At the PBEsol level, orthorhombic GaAl2Sb3 [Cmc2_1] shows a lowest optical phonon at the zone centre (negative if imaginary) of 40.93 cm⁻¹, a mean lattice thermal conductivity at 300 K of 23.69 W/(m K) and a mean lattice thermal conductivity at 300 K with a single isotope of each element of 24.06 W/(m K).
According to r2SCAN+rVV10, monoclinic CaLuCuTe3 [P2_1/m] has a band centre from the valence band top (filled shells, Te 5s) of -11.31 eV, an electrons per atom (filled shells, Te 5p) of 4.8 and a band centre from the valence band top (filled shells, Te 5p) of -2.87 eV.
At the HSE06 level, a Ga atom occupying a Zr site (GaZr) in amorphous ZrO2 (remark: this method missed its lab check; a learned potential made the glass) shows a standard deviation over sites of the vertical level above valence band (charge 0 to -1) of 0.39 eV, a standard deviation over sites of the vertical level above valence band (charge -2 to -1) of 0.47 eV and a standard deviation over sites of the vertical level above valence band (charge -3 to -2) of 0.45 eV.
According to r2SCAN+D3(BJ), C6H13ClN2 [Cmc21] (at 2 GPa) has a change in volume of -10.32 %.
At the r²SCAN level, Ag2ZnPbTe4 [I-42m] (at 4 GPa) shows a density of states within about 0.2 eV of the Fermi level of 0.237 states/eV per atom.
At the r2SCAN+rVV10 shifted to the HSE06 gap level, monoclinic C12H6N4O2Zn [Pc] shows an onset of direct absorption at 1 per μm of 3.14 eV, a calculated onset above band gap of 0.05 eV, an onset of direct absorption at 10 per μm of 3.39 eV, a direct absorption at 589 nm of 0.00 per μm and an efficiency of an ideal solar cell 0.5 μm thick by direct absorption of 3.1 %.
According to PET-OMat-S (machine-learned potential), tetragonal ZrCuGe [P4/nmm] has a formation energy of -0.59 eV per atom.
According to DD-RSH-CAM, a Si atom occupying an Al lattice site (SiAl) in rhombohedral ZnAl10O16 [R3m] (crystallographic site 3a located at 0, 0, 0.31) (remark: further charges may be stable) has a transition level above valence band (+1/0) of 8.14 eV and a transition level below conduction band (+1/0) of 0.36 eV.
According to r2SCAN with HSE06 band edges, a F atom occupying an O lattice site (F_O) in columbite-type MgV2O6 (Wyckoff 8d, x = 0.1, y = 0.4, z = 0.05) (remark: further charges may be stable) has a zero phonon line (hole capture at charge 0) of 2.51 eV, a mean phonon energy (hole capture at charge 0) of 81 meV and an emission peak if radiative (hole capture at charge 0) of 1.81 eV.
According to HSEsol, cubic RuSi [F-43m] has an electronic permittivity of 40.40, a lowest optical vibration at Γ of 420 cm⁻¹ and a highest vibration at Γ, with the longitudinal shift of 458 cm⁻¹.
According to r²SCAN, cubic Gd3Bi5O12 [I-43m] has an energy above hull of 0.0 meV/atom, a cohesive energy of 5.12 eV/atom, a density of 8.35 g/cm³ and a formation energy with spin-orbit coupling of -2.139 eV/atom.
At the r²SCAN level, CuAsO3 [R-3] (remark: elastically unstable) shows an elastic constant (C15) of -9.0 GPa.
According to PBEsol, scheelite-type CaWO4 (-1% axial strain in the [001] direction) has a lowest optical phonon at the zone centre (negative if imaginary) of 78.73 cm⁻¹, a mean electronic relative permittivity of 3.952, a long-wavelength refractive index (mean over directions) of 1.988 and a birefringence (extraordinary less ordinary index) of 0.019. In experiments on unstrained CaWO4 (scheelite, I41/a), the electronic permittivity is 3.75 (along c), the refractive index is 1.92 (at 589 nm, mean index) and the size of the birefringence is 0.016 (single crystal, at 589 nm).
According to r2SCAN shifted to the HSE06 gap, monoclinic SmO(OH) [P2_1/m] has a refractive index at 589 nm (perpendicular to the ab plane) of 1.84, a refractive index at 589 nm (along b) of 1.90 and a refractive index at 589 nm (along a) of 1.90.
At the r2SCAN+rVV10 level, the monoclinic Nb2Se3(10-1)/cubic CdSe(110) interface (remark: this method failed a lab check: work of separation) shows a work of separation of 0.286 J/m².
At the r2SCAN+rVV10 level, KPI3 [P-1] shows an electrons per atom (filled shells, K 3p) of 6.0, a band centre from the valence band top (filled shells, K 3p) of -12.82 eV, an electrons per atom (filled shells, P 3p) of 3.1, an electrons per atom (filled shells, I 5p) of 5.3 and a band centre from the valence band top (filled shells, I 5p) of -1.51 eV.